{"compound": "Pb2GeMgTe4", "space_group": "Cmmm", "system": "P = 6 GPa", "method": "r²SCAN", "cell volume per atom [Å3/atom]": 28}
{"compound": "Na2Be4(B2O5)(BO3)2", "space_group": "P1", "method": "r²SCAN+rVV10", "cell volume per atom [Å3/atom]": 9}